formula & symmetry & functional & result \\
\hline
rock-salt MgSe & Fm-3m & PET-OMat-S (machine-learned potential) & unit cell volume (Z = 4) 167.0 Å³ \\
Mo$_{2}$TiTa & P2/m & PET-MAD-S 1.6 (machine-learned potential) & unit cell volume (Z = 1) 65.49 Å³; volume per atom 16.37 Å³ \\
HgCu$_{2}$Br$_{4}$ & I-42m & PBEsol & cell volume V 372.0 Å³; number of formula units Z 2 \\
Cd$_{2}$Mg$_{2}$S$_{3}$Te & P3m1 & HSE06 & unit cell volume 211.0 Å³; number of formula units Z 1; volume per atom 26.37 Å³ \\
Bi3Ir8Sb5Se6S2 & P1 & r2SCAN & conventional cell volume 494.2 Å³; number of formula units Z 1 \\
CoNb & Pnma & PBEsol & unit cell volume 218.3 Å³; number of atoms in the cell 16 \\
Cd3HgTe4 & R3m & HSE06 & cell volume V (hexagonal axes) 849.3 Å³; number of formula units Z 3 \\
Rb2ZrF4Cl2 & C2/m & PBEsol & unit-cell volume (Z = 2) 403.8 Å³ \\